Computed values

## La₂IrZn₃Ga₄ [P4̄m2, tetragonal]
DFT-r2SCAN results
R(450 nm): 53 %
R(550 nm): 55 %
R(633 nm): 60 %
R(650 nm): 60 %

## Mg₂TiTaN₄ [P2/m, monoclinic]
DFT-r2SCAN results
R(450 nm): 33 %
R(550 nm): 23 %
R(633 nm): 15 %
R(650 nm): 14 %